Computed values

According to r2SCAN, Tl₂Ti₂O₅ (C2/m) has a magnetic moment of 0.00 μB/formula unit.

At the vdW-DF-cx level, C15 ZrFe2 (Fd-3m) shows a magnetic moment of 2.99 μB/formula unit.

At the rVV10 level, TaVSn₂S₆TeSe (P3m1) (remark: another spin order may be lower) shows a magnetic moment of 1.14 μB/formula unit.

According to r2SCAN, Y2Nb2C3 (C2/m) has a magnetic moment of 0.00 μB/formula unit.